Calculated properties

| formula | symmetry | method | remark | result |
|---|---|---|---|---|
| hexagonal V₄InC₂As | P6̄m2, no. 187 | r²SCAN-L | - | unit cell volume 101.3 Å³; number of atoms in the cell 8 |
| cubic TiFeIrZn | F4̄3m, no. 216 | r²SCAN | doubtful | unit cell volume (16 atoms) 219.6 Å³ |
| orthorhombic WHf₃O₈ | Immm, no. 71 | PET-OMat-S (machine-learned potential) | - | unit cell volume 303.5 Å³; number of atoms in the cell 24 |
| CaSnF6 | R-3 | r²SCAN | - | unit cell volume (hexagonal axes) 408.5 Å³; number of atoms in the cell 24 |
| monoclinic MoWS₂Se₂ | Cm, no. 8 | BEEF-vdW | - | unit cell volume 252.1 Å³; number of formula units Z 2; volume per atom 21.01 Å³ |
| monoclinic Sc₂Sb₂Se₃Te₃ | Pm, no. 6 | PBEsol | doubtful: the cells may differ in a second way, such as a distortion that only some of them made, so their differences needn't come from the stated change | unit cell volume 274.3 Å³; number of atoms in the cell 10; volume per atom 27.43 Å³ |
| orthorhombic TiCu | Pmma, no. 51 | PBEsol | doubtful: it relaxed to a cell whose proportions differ from the given one's by over 8% | unit cell volume (Z = 2) 54.67 Å³; volume per atom 13.67 Å³ |
| orthorhombic SiGeN₂ | Pmn2₁, no. 31 | PBEsol | - | unit cell volume 109.2 Å³; number of atoms in the cell 8; volume per atom 13.65 Å³ |
| orthorhombic TaNbSb₂ | Imm2, no. 44 | RPBE | - | unit cell volume 174.2 Å³; number of formula units Z 2 |
| ordered inverse spinel manganese orthotitanate | - | HSE06 | - | unit cell volume (28 atoms) 324.0 Å³ |
| tetragonal Au₄Cu | I4/mmm, no. 139 | r²SCAN | - | unit cell volume 163.4 Å³; number of formula units Z 2 |
| tetragonal TiCuPtAl | P4mm, no. 99 | PBEsol | - | unit cell volume (4 atoms) 55.66 Å³ |